First-principles data

- (100)-oriented Ba2Cd(HPO4)2(H2PO4)2 surface (P2_1/c), HO (out of HO2) termination above H, a half-occupied layer of O, a half-occupied layer of O, P, O (out of HO2) and H, from the bulk band edges: HSE06 E_vac − E_VBM 8.65 eV